Computed values

r2SCAN predicts that PaCuP2 in P3m1, trigonal has a crystallographic density D_x of 7.15 g/cm3 and a cohesive energy of 5.03 eV atom⁻¹. r2SCAN predicts that NdRh6InB2 in Fm-3m, cubic (remark: 4f moments left out; the magnetic order is undecided) has an energy by which FM order is favored over the best competing order of 2 meV per magnetic atom. r2SCAN, of the electrons alone gives Ra2CaCl6 in Immm, orthorhombic a birefringence of 0.009 and a refractive index of 1.682. r2SCAN predicts that Na7NbSiSe8 in P-4, tetragonal has an atomic volume of 26.4 Å³/atom. PBEsol gives zirconium titanate (ZrTiO4) in Pmma, orthorhombic (-1.5% biaxial strain in the (001) plane) a mean electronic dielectric constant ε_∞ of 5.488 and an isotropically averaged refractive index n(λ → ∞) of 2.343. Experiment gives ZrTiO4 (Pbcn) a refractive index of 2.2 (film, at 500 nm). r2SCAN gives GdAu in Pmma, orthorhombic a maximum atomic magnetic moment μ_max of 7.18 μ_B, a saturation magnetization of 0.00 T, a magnitude of the spin polarization at the Fermi level of 0.0 % and an energy by which FM order is favored over the best competing order of -32 meV per magnetic atom. PET-OMAD-S (machine-learned potential) gives Ga2AlSb3 in I-4m2, tetragonal an atomic volume of 28.7 Å³/atom. r2SCAN+D4 predicts that (N2)(S8)2(AsNS2Cl2)(S2Cl2) in P1, triclinic has a calculated min. direct gap of 1.68 eV.